DFT results

r²SCAN gives Ti3CN2 (space group Immm) a cell volume V (12 atoms) of 116.2 Å³ and a volume per atom of 9.680 Å³.

CHGNet 0.3.0+D3(BJ) (machine-learned potential) gives AlBN2 (space group Pmc21) a cell volume V (Z = 2) of 63.91 Å³.

non-SCC DFTB (tight binding) gives SiO2 (space group P6322) a cell volume V of 176.8 Å³ and a number of atoms in the cell of 12.

PBEsol predicts that LaHO2 (space group P21/m) has a cell volume V of 104.8 Å³ and a number of formula units Z of 2.

PET-OMAD-S (machine-learned potential) gives LuTe (lutetium telluride) (space group P63/mmc) a cell volume V (4 atoms) of 106.1 Å³.

r²SCAN+rVV10 gives Cd4BeTe5 (cadmium beryllium telluride) (space group I-4m2) a cell volume V (20 atoms) of 640.6 Å³.

SevenNet-0 (machine-learned potential) predicts that LaF3 (space group P63/mmc) has a cell volume V of 112.3 Å³ and a number of formula units Z of 2.

PET-OMat-S (machine-learned potential) gives CdPb2S3 (cadmium lead sulfide) (space group Immm) a cell volume V of 300.1 Å³ and a number of formula units Z of 2.

r²SCAN predicts that Lu5Ru4In intermetallic (space group P4/mmm) has a cell volume V (10 atoms) of 195.5 Å³.

r²SCAN predicts that Sc4NiRh3 intermetallic (space group P4/mmm) has a cell volume V of 130.6 Å³, a number of atoms in the cell of 8 and a volume per atom of 16.32 Å³.

optB88-vdW gives Al2CS (space group I-42d) a cell volume V (Z = 4) of 246.7 Å³.

PW91 predicts that In2Sc5N7 (indium scandium nitride) (space group I-4m2) has a cell volume V of 422.8 Å³ and a number of atoms in the cell of 28.

PET-OMat-S (machine-learned potential) gives Zn6Hg2S6TeSe (space group Imm2) a cell volume V of 746.1 Å³ and a number of formula units Z of 2.

HSE06 gives MoIrRh3Ni3 intermetallic (space group P-4m2) a cell volume V of 101.5 Å³ and a number of formula units Z of 1.

r²SCAN gives Nb3AsS6 (space group P21/m) a cell volume V (20 atoms) of 373.0 Å³.

PET-MAD-S 1.6 (machine-learned potential) gives Sr2TiSnO6 (strontium titanium tin oxide) (space group Fm-3m) a cell volume V of 506.9 Å³, a number of atoms in the cell of 40 and a volume per atom of 12.67 Å³.

PBEsol predicts that Mg2Zn2CdO5 (space group Cm) has a cell volume V of 252.4 Å³ and a number of formula units Z of 2.

r²SCAN gives MnAu7 (space group I4/mmm) a cell volume V of 276.2 Å³ and a number of formula units Z of 2.

r²SCAN+U predicts that Li4Fe3Cr3V2O16 (space group P-1) has a cell volume V (28 atoms) of 285.9 Å³ and a volume per atom of 10.21 Å³.

PBEsol gives TaNi3 (space group R-3m) a cell volume V (hexagonal axes) of 429.0 Å³ and a number of atoms in the cell of 36.

MACE-MPA-0 (machine-learned potential) gives CsNaOsO4 (space group I-4) a cell volume V of 333.7 Å³ and a number of atoms in the cell of 14.

r²SCAN+U predicts that Y2MgSiO6 (space group P21/c) has a cell volume V of 206.8 Å³, a number of formula units Z of 2 and a volume per atom of 10.34 Å³.

PET-MAD-S 1.6+D3(BJ) (machine-learned potential) predicts that C4F12O5Sb2 (space group C2/c) has a cell volume V (92 atoms) of 1256 Å³.

r²SCAN gives Cu3ScO6 (copper scandium oxide) (space group P-3m1) a cell volume V of 109.0 Å³, a number of formula units Z of 1 and a volume per atom of 10.90 Å³.

r²SCAN+rVV10 gives LiCe3S6 (space group Cmc21) a cell volume V of 938.8 Å³ and a number of formula units Z of 4.

r²SCAN predicts that Ir3Ge7 (space group Im-3m) has a cell volume V of 659.6 Å³ and a number of atoms in the cell of 40.

PET-OMat-S (machine-learned potential) gives Nb2ZnC (niobium zinc carbide) (space group P63/mmc) a cell volume V (Z = 2) of 118.8 Å³.

PBEsol gives Y2Pd2Pt4Si (yttrium palladium platinum silicide) (space group C2/m) a cell volume V (18 atoms) of 309.7 Å³ and a volume per atom of 17.21 Å³.

r²SCAN+rVV10 gives PbO (lead oxide) (space group Pmn21) a cell volume V (4 atoms) of 75.20 Å³.

PBEsol predicts that B20-type MnGe has a cell volume V (Z = 4) of 102.9 Å³.

r²SCAN gives Ni4SiGe3 (space group P21/m) a cell volume V of 207.0 Å³, a number of atoms in the cell of 16 and a volume per atom of 12.94 Å³.

PBE gives Sc2PbSe4 (scandium lead selenide) (space group Pnma) a cell volume V of 702.7 Å³, a number of formula units Z of 4 and a volume per atom of 25.10 Å³.